Calculated properties

Q: What does r²SCAN give for Zr2ON2 (space group Fddd, #70)?
A: The magnetic moment is 0.00 μB/formula unit.

Task: estimate the GGA-PBEsol result for intermetallic NiAgCu4 (space group P-3m1, #164).
Answer: magnetic moment 0.21 μB/formula unit